TlNiPaS3 (Cmcm) was studied in r2SCAN, where its Pa 5f orbital occupancy per atom equals 1.7, its occupied Pa 5f band centre relative to the VBM equals -1.84 eV, its S 3p orbital occupancy per atom equals 4.4 and its occupied S 3p band centre relative to the VBM equals -3.85 eV. Y8SiSe4S3 (R-3m) was studied in r2SCAN, where its Y 4d orbital occupancy per atom equals 2.1, its Si 3p orbital occupancy per atom equals 3.2, its centroid of the occupied Si 3p PDOS (EF = 0) equals -2.32 eV, its Se 4p orbital occupancy per atom equals 4.7, its centroid of the occupied Se 4p PDOS (EF = 0) equals -4.89 eV and its S 3p orbital occupancy per atom equals 4.6.